DFT results

hybrid DFT (HSE06) predicts that a Te-on-Se substitution in a sheet of Mg2SeI2 (sublattice concentration 1/9) has an electron affinity of 3.3 eV.
DFT (r2SCAN) gives orthorhombic SnNiLu (space group Pnma) a quadrupole coupling size (Ni) of 7.65 MHz, a highest NQR line (Ni) of 4.29 MHz, a field gradient Vzz (Sn) of 10.8 ×10²¹ V/m² and a field gradient's asymmetry (Sn) of 0.06.
r2SCAN+D4 predicts that BIBO (bismuth triborate) has an isotropic shear modulus of 35.5 GPa, an isotropic Young's modulus of 87.2 GPa, an isotropic Poisson's ratio of 0.229, an elastic constant C11 of 233 GPa, an elastic constant C12 of 66.8 GPa and an elastic constant C13 of 68.5 GPa.
DFT (r2SCAN) predicts that SrIn6Ga2 (space group P4/mmm) has a permittivity at 633 nm (ε1) of -29 and a permittivity at 633 nm (ε2) of 26.
r2SCAN+U+rVV10 gives rhombohedral Co2PbRbCl8 (space group R-3) a band centre from the Fermi level (filled shells, Co 3d) of -3.27 eV, an electrons per atom (filled shells, Cl 3p) of 5.5 and a band centre from the Fermi level (filled shells, Cl 3p) of -2.01 eV.
DFT (r2SCAN) gives orthorhombic InCoV4CaSi (space group Cmcm) an energy of formation of -0.4 eV/atom.
DFT (r2SCAN) gives ErAuO3 (space group P21/m) (remark: 4f levels left out) an energy above hull of 0.0 meV/atom, a density of 11.03 g/cm³ and a formation energy with spin-orbit coupling of -2.121 eV/atom.
r2SCAN+rVV10 gives LiBa2GaSe4 (space group P21/m) a mean electron mass of 0.46 m_e.
DFT (r2SCAN) gives Sc4MgFe2Ni (space group R3m) an energy of formation of -0.1 eV/atom.
DFT (r2SCAN) gives tetragonal Co2Zr2Y (space group I4/mmm) a largest spin moment within a sphere of 0.56 μB.
r2SCAN+rVV10 gives cubic InTl2LiCl6 (space group Fm-3m) a shear modulus of 17.0 GPa, a Young's modulus of 43.3 GPa, a Poisson ratio of 0.27, a density of 4.96 g/cm³, a hydrostatic bulk modulus of 31.8 GPa and a universal anisotropy index of 0.00.
hybrid DFT (HSE06) gives hexagonal perovskite Ta4Ba5O15 (uniaxially strained by -1.6% along [1-100]) a lowest optical phonon at the zone centre (negative if imaginary) of 59.63 cm⁻¹.
DFT (r2SCAN) gives tetragonal U2BiN2 (space group I4/mmm) a mean Bader charge (Bi) of -1.05 e, a mean Bader charge (U) of 2.05 e and a mean Bader charge (N) of -1.53 e.
hybrid DFT (HSE06) gives tetragonal Cd2Na2CsCl7 (space group I4/mmm) a computed least direct gap of 4.25 eV and a computed band gap with spin-orbit coupling of 3.81 eV.
DFT (r2SCAN) predicts that monoclinic PdCo3Sb8 (space group P2/m) has a reflectance (450 nm) of 56 %, a reflectance (550 nm) of 54 %, a reflectance (633 nm) of 52 % and a reflectance (650 nm) of 52 %.
r2SCAN+rVV10 predicts that a WTe2(001) (Pmn21)/Cr3C(001) (Pnma) junction has a work of separation of 1.74 J/m², a shortest distance across of 2.53 Å and a contact potential of 0.15 eV.